Simulation summary

Calculations on Zn2SSe in P-4m2 with GGA-PBEsol yield a min. optical phonon freq. at Γ (imag. as negative) of 69.45 cm⁻¹, a κl,avg (300 K) of 18.36 W/(m K), a lattice thermal conductivity perpendicular to the c axis at 300 K of 18.99 W/(m K) and a direction-averaged lattice contribution to the thermal conductivity at 300 K with every element isotopically pure of 19.26 W/(m K). Calculations on rutile tin(IV) oxide in P4_2/mnm, no. 136 (+1% [001] uniaxial strain) with GGA-PBEsol yield a min. optical phonon freq. at Γ (imag. as negative) of 105.6 cm⁻¹, a κl,avg (300 K) of 37.01 W/(m K), a lattice thermal conductivity perpendicular to the c axis at 300 K of 31.84 W/(m K), a c-axis lattice thermal conductivity at 300 K of 47.34 W/(m K) and a direction-averaged lattice contribution to the thermal conductivity at 300 K with every element isotopically pure of 38.87 W/(m K). When unstrained SnO2 (P42/mnm) is measured, the thermal conductivity is 30.3 W/(m K) (ceramic, 311 K, 98% SnO2, bulk density 6.62 g/cm3). When unstrained SnO2 (rutile, P42/mnm) is measured, the thermal conductivity is 55 W/(m K) (in the basal plane). When unstrained SnO2 (tetragonal, P42/mnm) is measured, the thermal conductivity is 51.4 W/(m K) (single crystal, along c, 298 K, laser flash).